{"formula": "half-Heusler MnNiSb", "sg": "F-43m", "experiment": "Debye temperature 312 K (bulk, from wave vector dependent scattering, inelastic neutron scattering)", "xc": "DFT-r2SCAN", "remark": "metallic, and in good metals electrons carry most of the heat", "electronic thermal conductivity by Wiedemann Franz at 300 K (PBEsol) [W/(m K)]": 80, "bulk over shear modulus": 1.97, "longitudinal sound speed [km/s]": 4.93, "transverse sound speed [km/s]": 2.71, "mean sound speed [km/s]": 3.02, "Debye temperature [K]": 350, "minimum lattice thermal conductivity [W/(m K)]": 0.87}
{"formula": "calcium palladium gallium germanide (CaPdGa2Ge)", "sg": "I4mm", "xc": "DFT-r2SCAN", "remark": "metallic, and in good metals electrons carry most of the heat", "electronic thermal conductivity by Wiedemann Franz at 300 K [W/(m K)]": 42, "bulk over shear modulus": 2.38, "longitudinal sound speed [km/s]": 4.49, "transverse sound speed [km/s]": 2.33, "mean sound speed [km/s]": 2.61, "Debye temperature [K]": 291, "minimum lattice thermal conductivity [W/(m K)]": 0.71}
{"formula": "Co3Ge7", "sg": "Im-3m", "xc": "DFT-r2SCAN", "remark": "metallic, and in good metals electrons carry most of the heat", "electronic thermal conductivity by Wiedemann Franz at 300 K [W/(m K)]": 15, "bulk over shear modulus": 1.77, "longitudinal sound speed [km/s]": 5.55, "transverse sound speed [km/s]": 3.15, "mean sound speed [km/s]": 3.50, "Debye temperature [K]": 428, "minimum lattice thermal conductivity [W/(m K)]": 1.1}
{"formula": "yttrium magnesium nitride (Y3MgN)", "sg": "Pm-3m", "xc": "DFT-r2SCAN", "remark": "metallic, and in good metals electrons carry most of the heat", "electronic thermal conductivity by Wiedemann Franz at 300 K [W/(m K)]": 5.1, "bulk over shear modulus": 1.41, "longitudinal sound speed [km/s]": 5.81, "transverse sound speed [km/s]": 3.51, "mean sound speed [km/s]": 3.88, "Debye temperature [K]": 404, "minimum lattice thermal conductivity [W/(m K)]": 0.88}
{"formula": "Ti-Pt compound Ti2Pt", "sg": "I4/mmm", "xc": "DFT-r2SCAN", "remark": "metallic, and in good metals electrons carry most of the heat", "electronic thermal conductivity by Wiedemann Franz at 300 K [W/(m K)]": 38, "bulk over shear modulus": 2.21, "longitudinal sound speed [km/s]": 5.24, "transverse sound speed [km/s]": 2.79, "mean sound speed [km/s]": 3.11, "Debye temperature [K]": 369, "minimum lattice thermal conductivity [W/(m K)]": 0.95}
{"formula": "palladium vanadium sulfide (PdVS2)", "sg": "P-6m2", "xc": "DFT-r2SCAN", "remark": "metallic, and in good metals electrons carry most of the heat", "electronic thermal conductivity by Wiedemann Franz at 300 K (PBEsol) [W/(m K)]": 21, "bulk over shear modulus": 2.12, "longitudinal sound speed [km/s]": 5.77, "transverse sound speed [km/s]": 3.10, "mean sound speed [km/s]": 3.46, "Debye temperature [K]": 410, "minimum lattice thermal conductivity [W/(m K)]": 1.1}
{"formula": "scandium niobium oxide (Sc3NbO)", "sg": "Pm-3m", "xc": "DFT-r2SCAN", "remark": "metallic, and in good metals electrons carry most of the heat", "electronic thermal conductivity by Wiedemann Franz at 300 K [W/(m K)]": 9.7, "bulk over shear modulus": 2.10, "longitudinal sound speed [km/s]": 6.09, "transverse sound speed [km/s]": 3.28, "mean sound speed [km/s]": 3.67, "Debye temperature [K]": 421, "minimum lattice thermal conductivity [W/(m K)]": 1.1}
{"formula": "barium gold indium germanide (BaAuIn2Ge)", "sg": "I4mm", "xc": "DFT-r2SCAN", "remark": "metallic, and in good metals electrons carry most of the heat", "electronic thermal conductivity by Wiedemann Franz at 300 K [W/(m K)]": 32, "bulk over shear modulus": 2.14, "longitudinal sound speed [km/s]": 3.35, "transverse sound speed [km/s]": 1.80, "mean sound speed [km/s]": 2.01, "Debye temperature [K]": 202, "minimum lattice thermal conductivity [W/(m K)]": 0.44}
{"formula": "barium niobium oxide (Ba3Nb2O7)", "sg": "I4/mmm", "xc": "DFT-r2SCAN", "remark": "metallic, and in good metals electrons carry most of the heat", "electronic thermal conductivity by Wiedemann Franz at 300 K [W/(m K)]": 36, "bulk over shear modulus": 2.04, "longitudinal sound speed [km/s]": 6.01, "transverse sound speed [km/s]": 3.27, "mean sound speed [km/s]": 3.65, "Debye temperature [K]": 440, "minimum lattice thermal conductivity [W/(m K)]": 1.1}
{"formula": "yttrium nickel silicide (YNiSi)", "sg": "Pnma", "case": "for T = 300 K", "xc": "DFT-r2SCAN", "remark": "metallic, and in good metals electrons carry most of the heat; the lattice part leaves out scattering by electrons, so may be too high", "electronic thermal conductivity by Wiedemann Franz at 300 K [W/(m K)]": 17, "lattice thermal conductivity [W/(m K)]": 4.4, "isotopically pure lattice thermal conductivity [W/(m K)]": 4.4, "lattice thermal conductivity in 100 nm grains [W/(m K)]": 3.0, "lattice thermal diffusivity [mm²/s]": 1.9, "isochoric heat capacity [MJ/(m³ K)]": 2.26, "heat capacity weighted anharmonic linewidth percent of frequency": 2.1}
{"formula": "rocksalt TiC", "case": "for T = 300 K", "experiment": "thermal conductivity 17.1 W/(m K) (298 K)", "xc": "DFT-r2SCAN", "remark": "metallic, and in good metals electrons carry most of the heat; the lattice part leaves out scattering by electrons, so may be too high", "electronic thermal conductivity by Wiedemann Franz at 300 K [W/(m K)]": 63, "lattice thermal conductivity [W/(m K)]": 72, "isotopically pure lattice thermal conductivity [W/(m K)]": 80, "lattice thermal conductivity in 100 nm grains [W/(m K)]": 40, "lattice thermal diffusivity [mm²/s]": 26, "isochoric heat capacity [MJ/(m³ K)]": 2.79, "heat capacity weighted anharmonic linewidth percent of frequency": 0.45}
{"formula": "Sr-La-Ag-In compound SrLaAgIn", "sg": "F-43m", "xc": "DFT-r2SCAN", "remark": "metallic, and in good metals electrons carry most of the heat", "electronic thermal conductivity by Wiedemann Franz at 300 K [W/(m K)]": 15, "bulk over shear modulus": 2.50, "longitudinal sound speed [km/s]": 3.25, "transverse sound speed [km/s]": 1.66, "mean sound speed [km/s]": 1.86, "Debye temperature [K]": 177, "minimum lattice thermal conductivity [W/(m K)]": 0.37}
{"formula": "Sc-Cu-Al compound Sc2CuAl3", "sg": "R-3m", "xc": "DFT-r2SCAN", "remark": "metallic, and in good metals electrons carry most of the heat", "electronic thermal conductivity by Wiedemann Franz at 300 K [W/(m K)]": 47, "bulk over shear modulus": 1.39, "longitudinal sound speed [km/s]": 7.19, "transverse sound speed [km/s]": 4.36, "mean sound speed [km/s]": 4.81, "Debye temperature [K]": 557, "minimum lattice thermal conductivity [W/(m K)]": 1.3}
{"formula": "Zr6C3N2", "sg": "C2/m", "xc": "DFT-r2SCAN", "remark": "metallic, and in good metals electrons carry most of the heat", "electronic thermal conductivity by Wiedemann Franz at 300 K [W/(m K)]": 32, "bulk over shear modulus": 1.41, "longitudinal sound speed [km/s]": 7.72, "transverse sound speed [km/s]": 4.66, "mean sound speed [km/s]": 5.15, "Debye temperature [K]": 638, "minimum lattice thermal conductivity [W/(m K)]": 1.6}
{"formula": "CaPd2SiP", "sg": "I4mm", "xc": "DFT-r2SCAN", "remark": "metallic, and in good metals electrons carry most of the heat", "electronic thermal conductivity by Wiedemann Franz at 300 K [W/(m K)]": 29, "bulk over shear modulus": 2.58, "longitudinal sound speed [km/s]": 5.46, "transverse sound speed [km/s]": 2.76, "mean sound speed [km/s]": 3.10, "Debye temperature [K]": 359, "minimum lattice thermal conductivity [W/(m K)]": 0.93}
{"formula": "niobium selenide (NbSe3)", "sg": "P2_1/m", "case": "for T = 300 K", "xc": "r2SCAN+rVV10", "remark": "metallic, and in good metals electrons carry most of the heat; the lattice part leaves out scattering by electrons, so may be too high", "electronic thermal conductivity by Wiedemann Franz at 300 K (PBEsol) [W/(m K)]": 2.9, "lattice thermal conductivity (a) [W/(m K)]": 1.2, "lattice thermal conductivity (b) [W/(m K)]": 8.5, "lattice thermal conductivity (c) [W/(m K)]": 2.0}
{"formula": "manganese cobalt rhodium germanide (MnCoRhGe)", "sg": "F-43m", "xc": "DFT-r2SCAN", "remark": "metallic, and in good metals electrons carry most of the heat", "electronic thermal conductivity by Wiedemann Franz at 300 K (PBEsol) [W/(m K)]": 46, "bulk over shear modulus": 2.45, "longitudinal sound speed [km/s]": 5.71, "transverse sound speed [km/s]": 2.93, "mean sound speed [km/s]": 3.29, "Debye temperature [K]": 418, "minimum lattice thermal conductivity [W/(m K)]": 1.2}
{"formula": "NbRh2Zn", "sg": "I4/mmm", "xc": "DFT-r2SCAN", "remark": "metallic, and in good metals electrons carry most of the heat", "electronic thermal conductivity by Wiedemann Franz at 300 K [W/(m K)]": 51, "bulk over shear modulus": 2.71, "longitudinal sound speed [km/s]": 5.70, "transverse sound speed [km/s]": 2.84, "mean sound speed [km/s]": 3.18, "Debye temperature [K]": 388, "minimum lattice thermal conductivity [W/(m K)]": 1.1}
{"formula": "PdAu4In", "sg": "C2/m", "xc": "DFT-r2SCAN", "remark": "metallic, and in good metals electrons carry most of the heat", "electronic thermal conductivity by Wiedemann Franz at 300 K [W/(m K)]": 91, "bulk over shear modulus": 6.18, "longitudinal sound speed [km/s]": 3.30, "transverse sound speed [km/s]": 1.20, "mean sound speed [km/s]": 1.37, "Debye temperature [K]": 157, "minimum lattice thermal conductivity [W/(m K)]": 0.47}